When PrRu2B2 in Fddd is calculated with r2SCAN, the energy above the convex hull is 0.0 meV atom⁻¹, the DOS at the Fermi level is 0.41 per eV per atom, the γ_band is 4.85 mJ/(mol K²) and the ρ_calc is 8.11 g/cm³.

We ran r2SCAN on tetragonal CoNi4Al5 in P4/mmm and found that its energy above the convex hull is 5 meV atom⁻¹, its cohesive energy (E_coh) is 4.78 eV atom⁻¹, its DOS at the Fermi level is 0.38 per eV per atom, its γ_band is 9.0 mJ/(mol K²) and its ρ_calc is 6.10 g/cm³.

When orthorhombic Y2Te5 in Cmcm is calculated with r2SCAN+rVV10, the energy above the convex hull is 12 meV atom⁻¹, the cohesive energy (E_coh) is 4.24 eV atom⁻¹, the DOS at the Fermi level is 0.16 per eV per atom, the γ_band is 2.59 mJ/(mol K²), the ρ_calc is 6.55 g/cm³ and the formation energy with SOC is -1.206 eV atom⁻¹.

We ran r2SCAN on CaLaSi2 in Cmcm and found that its energy above the convex hull is 35 meV atom⁻¹, its cohesive energy (E_coh) is 4.53 eV atom⁻¹, its DOS at the Fermi level is 0.48 per eV per atom, its γ_band is 4.52 mJ/(mol K²) and its ρ_calc is 3.93 g/cm³.

When orthorhombic Pt6AuZn5 in Immm is calculated with r2SCAN, the energy above the convex hull is 11 meV atom⁻¹, the cohesive energy (E_coh) is 4.26 eV atom⁻¹, the DOS at the Fermi level is 0.24 per eV per atom, the γ_band is 6.8 mJ/(mol K²), the ρ_calc is 16.12 g/cm³ and the formation energy with SOC is -0.495 eV atom⁻¹.

We ran r2SCAN on cubic ZrRhPdZn in F-43m and found that its energy above the convex hull is 56 meV atom⁻¹, its cohesive energy (E_coh) is 4.89 eV atom⁻¹, its DOS at the Fermi level is 0.63 per eV per atom, its γ_band is 5.92 mJ/(mol K²) and its ρ_calc is 9.60 g/cm³.

We ran r2SCAN on Mg7Al3 in C2/m and found that its energy above the convex hull is 30 meV atom⁻¹, its cohesive energy (E_coh) is 2.26 eV atom⁻¹, its DOS at the Fermi level is 0.36 per eV per atom, its γ_band is 8.6 mJ/(mol K²) and its ρ_calc is 2.06 g/cm³.

We ran r2SCAN on hexagonal La3Ni2PtSn3 in P-62m and found that its energy above the convex hull is 55 meV atom⁻¹, its cohesive energy (E_coh) is 4.84 eV atom⁻¹, its DOS at the Fermi level is 0.26 per eV per atom, its γ_band is 5.40 mJ/(mol K²), its ρ_calc is 8.78 g/cm³ and its formation energy with SOC is -0.774 eV atom⁻¹.

We ran r2SCAN on tetragonal Gd2Sc2Ga2O in I4/mmm and found that its energy above the convex hull is 0.0 meV atom⁻¹, its cohesive energy (E_coh) is 4.94 eV atom⁻¹, its DOS at the Fermi level is 0.34 per eV per atom, its γ_band is 5.67 mJ/(mol K²) and its ρ_calc is 6.46 g/cm³.

When orthorhombic Sc4SBr6 in Pbam is calculated with r2SCAN+rVV10, the energy above the convex hull is 10 meV atom⁻¹, the cohesive energy (E_coh) is 4.51 eV atom⁻¹, the DOS at the Fermi level is 0.32 per eV per atom, the γ_band is 8.4 mJ/(mol K²) and the ρ_calc is 3.85 g/cm³.

When trigonal Sc3P2Te in P-3m1 is calculated with r2SCAN, the energy above the convex hull is 23 meV atom⁻¹, the cohesive energy (E_coh) is 5.15 eV atom⁻¹, the DOS at the Fermi level is 0.25 per eV per atom, the γ_band is 3.60 mJ/(mol K²), the ρ_calc is 4.31 g/cm³ and the formation energy with SOC is -1.631 eV atom⁻¹.

When tetragonal Sr4Pd3Bi8 in P-4m2 is calculated with r2SCAN+rVV10, the energy above the convex hull is 72 meV atom⁻¹, the cohesive energy (E_coh) is 3.38 eV atom⁻¹, the DOS at the Fermi level is 0.59 per eV per atom, the γ_band is 20.7 mJ/(mol K²), the ρ_calc is 8.68 g/cm³ and the formation energy with SOC is -0.612 eV atom⁻¹.

We ran r2SCAN+rVV10 on trigonal La2Ga2BrCl in P3m1 and found that its energy above the convex hull is 11 meV atom⁻¹, its cohesive energy (E_coh) is 4.50 eV atom⁻¹, its DOS at the Fermi level is 0.11 per eV per atom, its γ_band is 1.62 mJ/(mol K²) and its ρ_calc is 5.24 g/cm³.

We ran r2SCAN on orthorhombic BaNiAs2 in Fmm2 and found that its energy above the convex hull is 54 meV atom⁻¹, its cohesive energy (E_coh) is 3.89 eV atom⁻¹, its DOS at the Fermi level is 0.50 per eV per atom, its γ_band is 4.76 mJ/(mol K²) and its ρ_calc is 6.06 g/cm³.

When monoclinic Sc2Mn4Fe3C3 in C2/c is calculated with r2SCAN, the energy above the convex hull is 68 meV atom⁻¹, the cohesive energy (E_coh) is 5.01 eV atom⁻¹, the DOS at the Fermi level is 0.46 per eV per atom, the γ_band is 13.1 mJ/(mol K²) and the ρ_calc is 6.05 g/cm³.

When tetragonal CoAgZn6 in P4/mmm is calculated with r2SCAN, the energy above the convex hull is 60 meV atom⁻¹, the cohesive energy (E_coh) is 2.06 eV atom⁻¹, the DOS at the Fermi level is 0.20 per eV per atom, the γ_band is 3.76 mJ/(mol K²) and the ρ_calc is 8.43 g/cm³.